DFT results

AcPt2Be2C (space group I4/mmm)
functional: r2SCAN
resistivity at 300 K of a square wire 8 nm wide in r2SCAN: 19.7 μΩ cm

NaCu2Si (space group R-3m)
functional: r2SCAN
resistivity at 300 K of a square wire 8 nm wide in r2SCAN: 15.4 μΩ cm

LiCoAl5 (space group P4/mmm)
functional: r2SCAN
resistivity at 300 K of a square wire 8 nm wide in r2SCAN: 24.2 μΩ cm

Ti2AlC MAX phase (space group P63/mmc)
functional: r2SCAN
resistivity at 300 K of a square wire 8 nm wide in r2SCAN: 16.9 μΩ cm

PdTl (space group P6/mmm)
functional: r2SCAN
resistivity at 300 K of a square wire 8 nm wide in r2SCAN: 15.4 μΩ cm

MgHf (space group P4/nmm)
functional: r2SCAN
resistivity at 300 K of a square wire 8 nm wide in r2SCAN: 30.3 μΩ cm

Mg2ZnIn (space group P4/mmm)
functional: r2SCAN
resistivity at 300 K of a square wire 8 nm wide in r2SCAN: 15.0 μΩ cm

D022 NbGa3
functional: r2SCAN
resistivity at 300 K of a square wire 8 nm wide in r2SCAN: 62.7 μΩ cm